First-principles data

1. HfGd2O5 [Pnma]: r²SCAN lattice vibrational entropy at 50 K 13.6 J/(mol K), lattice vibrational entropy at 100 K 50.4 J/(mol K), lattice vibrational entropy at 200 K 122.4 J/(mol K), lattice vibrational entropy at 298 K 180.8 J/(mol K), lattice vibrational entropy at 600 K 304.0 J/(mol K), lattice vibrational entropy at 1000 K 402.4 J/(mol K)
2. MoB [I4_1/amd]: r²SCAN lattice vibrational entropy at 50 K 0.8 J/(mol K), lattice vibrational entropy at 100 K 5.8 J/(mol K), lattice vibrational entropy at 200 K 19.6 J/(mol K), lattice vibrational entropy at 298 K 32.4 J/(mol K), lattice vibrational entropy at 600 K 61.8 J/(mol K), lattice vibrational entropy at 1000 K 85.8 J/(mol K); vs experiment: standard entropy 25.3 J/(mol K) (tetragonal, 298 K)